Calculated properties

r2SCAN+rVV10 predicts that BaTiO3 (barium titanate) (space group C2221, orthorhombic) has a volume of the unit cell (Z = 8) of 540.4 Å³. r2SCAN+D3(BJ)-ATM gives CsIrTe2 (space group P-3m1, trigonal) a unit cell volume of 123.1 Å³, a number of atoms in the cell of 4 and a volume per atom of 30.78 Å³. DFT-HSE06 predicts that Fe3Ge (space group Pm-3n, cubic) has a unit cell volume (8 atoms) of 102.1 Å³. DFT-PBEsol predicts that Sn2PbSiO8 (space group C2/m, monoclinic) has a volume of the conventional unit cell of 272.3 Å³ and a number of formula units Z of 2. PET-OMat-S (machine-learned potential) predicts that WTiO4 (space group Cmmm, orthorhombic) (remark: doubtful: it relaxed to a cell whose proportions differ from the given one's by over 8%) has a unit cell volume (12 atoms) of 138.4 Å³ and a volume per atom of 11.53 Å³. DFT-PBE gives B2 AuZn a conventional cell volume (2 atoms) of 32.19 Å³. DFT-PBE gives rock-salt RbF (space group Fm-3m) a unit-cell volume (Z = 4) of 189.3 Å³ and a volume per atom of 23.66 Å³. SevenNet-0 (machine-learned potential) predicts that Sr2ZrTiO6 (space group P4/mmm, tetragonal) has a volume of the unit cell (10 atoms) of 136.1 Å³ and a volume per atom of 13.61 Å³. DFT-PBEsol predicts that Cd4ZnSSe4 (space group R3m, rhombohedral) has a unit cell volume (hexagonal axes, 30 atoms) of 787.1 Å³. SCAN gives LiScS2 (space group R-3m, rhombohedral) a cell volume V (hexagonal axes) of 214.7 Å³ and a number of atoms in the cell of 12. DFT-r2SCAN predicts that Cs2LiAl3F12 (space group R-3m, rhombohedral) has a volume of the conventional unit cell (hexagonal axes, Z = 3) of 736.6 Å³ and a volume per atom of 13.64 Å³. DFT-PBEsol predicts that V10InGa (space group C2/m, monoclinic) has a cell volume V of 327.5 Å³, a number of formula units Z of 2 and a volume per atom of 13.65 Å³.